Simulation summary

compound	space group	system	method	remark	result
orthorhombic YGaSi	Imma, no. 74	-	r²SCAN	-	volume 19.7 Å³/atom
VFePdPt	I-4m2	-	r²SCAN	-	magnetic moment 0.30 μB/atom
triclinic Nb2W2CN2	P1, no. 1	-	DFT-LDA	doubtful: it includes the strain energy of another functional's geometry	energy relative to the Imm2 order -14.78 meV/atom
MnTa2O6	P42/mnm	at 600 K	r2SCAN+U	-	cubic forces at classical thermal displacements percent of harmonic 20; four phonon percent of heat carrying phonons scattering 20; tunnelling percent of conductivity 25
SrPdGa	P63/mmc	-	r²SCAN	-	unscreened plasma energy of free electrons 5.50 eV; least unscreened plasma energy over polarisations 4.12 eV; lowest plasmon 6.43 eV; plasmonic quality −ε1/ε2 at 633 nm 1.8; sunlight absorbed by an opaque piece 32 %
tetragonal ordered Mg0.5Zn0.5Ag3	P4/mmm, no. 123	-	r²SCAN	-	colour CIELAB (L*) 94; colour CIELAB (a*) -3; colour CIELAB (b*) 25; colour CIELAB (C*) 26
monoclinic C16H10AgClN2O4	Pc, no. 7	-	r2SCAN+rVV10	-	electron mass (along c) 1.3 m_e; electron mass (along b) 5.5 m_e; electron mass (normal to the bc plane) 12 m_e
Fm-3m lanthanum monoselenide (100) on top of Im-3m vanadium(100)	-	-	r2SCAN+rVV10	-	work of separation 1.77 J/m²; shortest distance across 2.67 Å; contact potential -1.42 eV
BiSbTe2S	R3m	-	HSE06 + spin-orbit coupling	-	undoped Seebeck coefficient with scattering by density of states (300 K) -42 μV/K
MgCdSi2P4	I-4	neutral Cd vacancy, Cd-rich	r²SCAN	-	unrelaxed formation energy 3.57 eV; change of net moment 2 μB
trigonal SrPt2ZnSi2	P-3m1, no. 164	-	r²SCAN	-	colour CIELAB (L*) 80; colour CIELAB (a*) 0.00; colour CIELAB (b*) 11; colour CIELAB (C*) 11
ScGaAlN3	I4mm	at 5 GPa	HSE	-	calculated smallest direct gap 1.956 eV
C10H10AgClN4O4S	P21212	-	r2SCAN+rVV10	-	electron mass within layers 4.3 m_e; electron density of states mass 12 m_e; effective density of conduction states at 300 K 1.1e+21 per cm³; distance to the next conduction band 0.00 eV; hole mass 13 m_e; hole mass within layers 9.7 m_e
orthorhombic Mg3PdAg	Cmcm, no. 63	-	r²SCAN	-	shear modulus 28.6 GPa; Young's modulus 75.2 GPa; Poisson ratio 0.31; density 5.34 g/cm³; hydrostatic bulk modulus 64.2 GPa; universal anisotropy index 4.4
tetragonal SrHfS3	I4/mcm, no. 140	-	GGA-PBEsol	without LO-TO splitting	highest zone-center phonon 442 cm-1
cubic NiZnSn	F-43m, no. 216	-	r²SCAN	-	states at Fermi level with spin-orbit coupling 0.42 per eV per atom